DFT results

With WC, we obtain for Cr1 Li1 Se2 (P-3m1) a magnetic moment of 3.0 μB/formula unit. With r2SCAN, we obtain for MnFe4Co6Si (Immm) a magnetic moment of 24.83 μB/formula unit. Calculations on B2 C1 Rh2 U1 (I4/mmm) with r2SCAN yield a magnetic moment of 0.00 μB/formula unit. Calculations on Fe1 Ga3 La4 O12 (P-1) with r²SCAN+rVV10 (remark: other calculations of this phase find no net moment) yield a magnetic moment of 5.0 μB/formula unit. Calculations on Li5 Nb8 O16 (P-3m1) with PBEsol yield a magnetic moment of 0.00 μB/formula unit. With r2SCAN, we obtain for Al8 O48 Os1 W11 (P1) a magnetic moment of 0.00 μB/formula unit. With r2SCAN, we obtain for Cu2 In1 Mn1 (Fm-3m) a magnetic moment of 4.02 μB/formula unit. Calculations on Ag1 Br6 Ra2 (P2_1/c) with r²SCAN+rVV10 yield a magnetic moment of 1.00 μB/formula unit. With r2SCAN, we obtain for Li2Ca2MgO4 (R-3m) a magnetic moment of 0.00 μB/formula unit. Calculations on Cl6 Cr1 Cs2 In1 (Fm-3m) with r²SCAN+U+rVV10 yield a magnetic moment of 0.00 μB/formula unit. Calculations on BiCuTiO4 (Pmc21) with r²SCAN+rVV10 yield a magnetic moment of 0.00 μB/formula unit. With r2SCAN, we obtain for C3 O2 Zr8 (C2/m) a magnetic moment of 0.00 μB/formula unit.